Computed values

RhAgTe4 (space group P2/m) by r²SCAN+rVV10 => plasma frequency 2.96 eV, rms Fermi velocity 5.19 ×10⁵ m/s, resistivity times mean free path 30.8 ×10⁻¹⁶ Ω m², lowest plasma frequency 1.51 eV, highest plasma frequency 3.66 eV, resistivity times mean free path along best axis 21.8 ×10⁻¹⁶ Ω m²
Tm3B5O12 (space group Pmna), Cl-on-O substitution, site multiplicity 4, Wyckoff letter h, frac. coords 0 0.24 0.93 by DFT-HSE06 (remark: 4f levels left out) => transition level above valence band (+1/-1) 5.92 eV, transition level below conduction band (+1/-1) 1.25 eV
O3-NaCoO2 (space group R-3m) by r²SCAN+U => energy above hull 0.0 meV/atom, density 5.08 g/cm³
BaTi2O5 (barium dititanate) (space group C2/m), +1.12% shear deformation between [100] and [010] by DFT-PBEsol => calculated smallest direct gap 2.373 eV
GaLaN (space group Cmcm) by DFT-r2SCAN => mean interband ε2 from 800 to 2500 nm 8.5
Ba2MnZrSe5 (space group Cmc21), at 600 K by r²SCAN+rVV10 => lattice thermal conductivity within one 100 nm grain (a) 1.0 W/(m K), lattice thermal conductivity within one 100 nm grain (b) 0.45 W/(m K), lattice thermal conductivity within one 100 nm grain (c) 0.47 W/(m K)
VLiSi2O6 (space group C2/c) by r²SCAN+U (remark: has imaginary modes) => most imaginary phonon frequency -41 cm-1, highest phonon frequency 1170 cm-1, highest longitudinal phonon frequency at gamma 1170 cm-1
AlScLa2O (space group P4/mmm) by DFT-r2SCAN => states at the Fermi level 1.05 per eV per atom
Fe4STe3 (space group P4mm), under biaxial strain of +1.5% in the (001) plane by rev-vdW-DF2 => density of states within about 0.2 eV of the Fermi level 0.741 states/eV per atom, spin polarisation near the Fermi level 0.70 %, largest spin moment on one atom 1.887 μB, magnetocrystalline anisotropy (positive for an easy axis) 0.130 meV/atom, magnetocrystalline anisotropy per volume (positive for an easy axis) 1.014 MJ/m³, orbital moment of the most magnetic element 0.044 μB
Na5BrI4 (space group I4/mmm), S-on-I substitution (site 2 of 2), substituted fraction x = 1/12 by DFT-PBEsol => substitution energy 2.61 eV
Ta5Ge3C (space group P6_3/mcm) by DFT-r2SCAN => interband ε2 (3 eV) 18, interband ε2 (5 eV) 12
Rh3Ti2Ca (space group P4/mmm) by DFT-r2SCAN => reflectance (450 nm) 49 %, reflectance (550 nm) 44 %, reflectance (633 nm) 47 %, reflectance (650 nm) 47 %
RbIn3Cr2O14H6 (space group R-3m) by DFT-r2SCAN => elastic constant (C11) 102 GPa, elastic constant (C12) 29.6 GPa, elastic constant (C13) 16.6 GPa, elastic constant (C33) 45.3 GPa, elastic constant (C44) 20.6 GPa, elastic constant (C14) 0.2 GPa
RhHgCsCl6 (space group P312) by r²SCAN+rVV10 => formation energy -1.21 eV/atom
InPt2Sb (space group P-6m2) by DFT-r2SCAN => interband ε2 (0.5 eV) 2.9, interband ε2 (0.75 eV) 11, interband ε2 (1 eV) 20, interband ε2 (1.25 eV) 25, interband ε2 (1.5 eV) 22, interband ε2 (2 eV) 13
HfLaO (space group P-3) by DFT-r2SCAN (remark: the magnetic order is undecided) => largest atomic moment 0.06 μB, magnetisation 0.00 T, size of the spin polarisation at Fermi level 12 %, lead of parallel spins over the best other order 0.0 meV per magnetic atom
a-La0.6Ti0.35Si0.05O1.7 by r²SCAN+rVV10 (remark: a learned potential made the glass; this method failed its lab check; its conductivities tend to be low) => Allen-Feldman thermal conductivity (100 K) 0.408 W/(m K), Allen-Feldman thermal conductivity (150 K) 0.549 W/(m K), Allen-Feldman thermal conductivity (200 K) 0.649 W/(m K), Allen-Feldman thermal conductivity (250 K) 0.719 W/(m K), Allen-Feldman thermal conductivity (400 K) 0.828 W/(m K), Allen-Feldman thermal conductivity (500 K) 0.861 W/(m K)
BaIrF6 (barium hexafluoroiridate(IV)) (space group R-3) by r²SCAN and HSE06 => strongest infrared line 541 cm-1, strongest infrared line's intensity 887 km/mol, total infrared intensity 1772 km/mol, highest polar longitudinal frequency 615 cm-1
cinnabar (mercury sulfide) (space group P3_221) by r²SCAN+rVV10 => thermal pressure at 300 K (a) 1.2 MPa/K, thermal pressure at 300 K (b) 1.2 MPa/K, thermal pressure at 300 K (c) 1.6 MPa/K
zinc-blende gallium antimonide, Ga on the Sb site adjacent to a Si-on-Sb substitution by DFT-r2SCAN => transition level above valence band (-1/-2) 0.23 eV, transition level above valence band (-2/-3) 0.30 eV
VGaS2 (space group P-6m2) by DFT-r2SCAN => formation energy -0.78 eV/atom
InRu3Zr2 (space group P4/mmm) by DFT-r2SCAN => states at the Fermi level 0.39 per eV per atom
Mn4LaSr3O12 (space group Pmm2) by r²SCAN+U => formation energy -2.67 eV/atom
CrS2 (chromium disulfide) (space group R3m) by r²SCAN+rVV10 => vibrational free energy (50 K) 53 meV/atom, vibrational free energy (100 K) 52 meV/atom, vibrational free energy (200 K) 42 meV/atom, vibrational free energy (298 K) 25 meV/atom, vibrational free energy (600 K) -69 meV/atom, vibrational free energy (1000 K) -251 meV/atom